Simulation summary

* orthorhombic LuSc2O3Cl3 (Pmmn): r²SCAN+rVV10 theoretical least direct gap 4.86 eV